CaMnF5 (C2/c) was studied in r²SCAN with spin–orbit coupling, where its orbital magnetic moment of manganese with spins along c equals -0.026 μB and its μ_orb of Mn (spins ∥ b) equals -0.012 μB.
Bi3SbO7 (P-1) was studied in r2SCAN (remark: without LO-TO splitting), where its top zone-centre optical mode equals 743 cm⁻¹.
Within r²SCAN shifted to the HSE06 gap, NaLiSeO4 (I-4) is found to have a refractive index perpendicular to the c axis at 589 nm of 1.57 and an index of refraction for c-polarized light (589 nm) of 1.56.
Within r2SCAN, La2IrSn3 (Cm) is found to have a maximum ρλ over the transport axes of 27.3 ×10⁻¹⁶ Ω m².